compound & symmetry & functional & result \\
\hline
aluminum oxide hydroxide (AlO(OH)) & P21/m & r²SCAN+rVV10 & volume of the unit cell 62.08 Å³; number of formula units Z 2; volume per atom 7.760 Å³ \\
Sr2Ca4P3At3 & C2/m & DFT (PBEsol) & unit-cell volume 752.5 Å³; number of formula units Z 2 \\